Simulation summary

Within r2SCAN+rVV10, B27.5K7.5Si6.7O58.3 glass (remark: a learned potential made the glass) is found to have a phonon heat capacity C_v(500 K) in the harmonic approximation of 1.08 J/g·K and a phonon heat capacity C_v(600 K) in the harmonic approximation of 1.17 J/g·K.
Within r2SCAN+rVV10, amorphous La60Ta40 oxide (remark: a learned potential made the glass) is found to have a phonon heat capacity C_v(100 K) in the harmonic approximation of 0.150 J/g·K, a phonon heat capacity C_v(150 K) in the harmonic approximation of 0.211 J/g·K, a phonon heat capacity C_v(200 K) in the harmonic approximation of 0.254 J/g·K, a phonon heat capacity C_v(250 K) in the harmonic approximation of 0.286 J/g·K, a phonon heat capacity C_v(300 K) in the harmonic approximation of 0.308 J/g·K and a phonon heat capacity C_v(400 K) in the harmonic approximation of 0.337 J/g·K.
Within r2SCAN meta-GGA, FeNbB glass (atomic ratio Fe:Nb:B = 77:10:13) (remark: a learned potential made the glass) is found to have a phonon heat capacity C_v(500 K) in the harmonic approximation of 0.440 J/g·K and a phonon heat capacity C_v(600 K) in the harmonic approximation of 0.446 J/g·K.
Zn25.7In13.1Ga6.3O54.9 glass was studied in r2SCAN+rVV10 (remark: a learned potential made the glass), where its phonon heat capacity C_v(500 K) in the harmonic approximation equals 0.505 J/g·K and its phonon heat capacity C_v(600 K) in the harmonic approximation equals 0.519 J/g·K.
FeB glass (atomic ratio Fe:B = 67:33) was studied in r2SCAN meta-GGA (remark: a learned potential made the glass), where its phonon heat capacity C_v(500 K) in the harmonic approximation equals 0.561 J/g·K and its phonon heat capacity C_v(600 K) in the harmonic approximation equals 0.574 J/g·K.
Zn37Mg13O50 glass was studied in r2SCAN+rVV10 (remark: a learned potential made the glass), where its phonon heat capacity C_v(100 K) in the harmonic approximation equals 0.248 J/g·K, its phonon heat capacity C_v(150 K) in the harmonic approximation equals 0.362 J/g·K, its phonon heat capacity C_v(200 K) in the harmonic approximation equals 0.450 J/g·K, its phonon heat capacity C_v(250 K) in the harmonic approximation equals 0.514 J/g·K, its phonon heat capacity C_v(300 K) in the harmonic approximation equals 0.558 J/g·K and its phonon heat capacity C_v(400 K) in the harmonic approximation equals 0.613 J/g·K.
FeCoYB glass (atomic ratio Fe:Co:Y:B = 39:21:15:25) was studied in r2SCAN meta-GGA (remark: a learned potential made the glass), where its phonon heat capacity C_v(500 K) in the harmonic approximation equals 0.462 J/g·K and its phonon heat capacity C_v(600 K) in the harmonic approximation equals 0.471 J/g·K.
amorphous Ge37Sb19Se44 was studied in r2SCAN+rVV10 (remark: a learned potential made the glass), where its phonon heat capacity C_v(100 K) in the harmonic approximation equals 0.210 J/g·K, its phonon heat capacity C_v(150 K) in the harmonic approximation equals 0.248 J/g·K, its phonon heat capacity C_v(200 K) in the harmonic approximation equals 0.266 J/g·K, its phonon heat capacity C_v(250 K) in the harmonic approximation equals 0.276 J/g·K, its phonon heat capacity C_v(300 K) in the harmonic approximation equals 0.281 J/g·K and its phonon heat capacity C_v(400 K) in the harmonic approximation equals 0.287 J/g·K.
Sn16.9In15.8Zn4.9O62.4 glass was studied in r2SCAN+rVV10 (remark: a learned potential made the glass), where its phonon heat capacity C_v(500 K) in the harmonic approximation equals 0.438 J/g·K and its phonon heat capacity C_v(600 K) in the harmonic approximation equals 0.451 J/g·K.
SiOH glass (atomic ratio Si:O:H = 85:9:6, density 2.171 g/cm³) was studied in r2SCAN+rVV10 (remark: a learned potential made the glass), where its phonon heat capacity C_v(500 K) in the harmonic approximation equals 0.873 J/g·K and its phonon heat capacity C_v(600 K) in the harmonic approximation equals 0.900 J/g·K.
Within r2SCAN+rVV10, Al18.6Ba15B10.6O49.6N6.1 glass (remark: a learned potential made the glass) is found to have a phonon heat capacity C_v(500 K) in the harmonic approximation of 0.582 J/g·K and a phonon heat capacity C_v(600 K) in the harmonic approximation of 0.611 J/g·K.
Within r2SCAN+rVV10, GeSbSe glass (atomic ratio Ge:Sb:Se = 28:36:36) (remark: a learned potential made the glass) is found to have a phonon heat capacity C_v(500 K) in the harmonic approximation of 0.265 J/g·K and a phonon heat capacity C_v(600 K) in the harmonic approximation of 0.267 J/g·K.